K3SbS4 (Cmc21)
functional: r2SCAN+rVV10
bulk modulus: 19.2 GPa

AlZn2Ir2NiTi3 (Amm2)
functional: DFT-r2SCAN
bulk modulus: 176 GPa

Zn2Ge2AsP3 (C2)
functional: DFT-r2SCAN
bulk modulus: 80.6 GPa

AuBiOS (P21)
functional: DFT-r2SCAN
bulk modulus: 22.2 GPa

Bi2CuSbO6 (P21/c)
functional: DFT-r2SCAN
bulk modulus: 59.1 GPa

SnHgAg2Te2S2 (C2)
functional: r2SCAN+rVV10
bulk modulus: 42.9 GPa

MgSc3N (P2/m)
functional: DFT-r2SCAN
bulk modulus: 70.8 GPa